Computed values

## Tm5Ge3C (P63/mcm)
DFT-r2SCAN results
interband part of Im ε(ω) at a photon energy of 0.5 eV: 22
interband part of Im ε(ω) at a photon energy of 0.75 eV: 15
interband part of Im ε(ω) at a photon energy of 1 eV: 20
interband part of Im ε(ω) at a photon energy of 1.25 eV: 28
interband part of Im ε(ω) at a photon energy of 1.5 eV: 20
interband part of Im ε(ω) at a photon energy of 2 eV: 13

## WTeSe (P63/mmc), configurationally random alloy
DFT-HSE06 results
calculated band-gap energy: 1.41 eV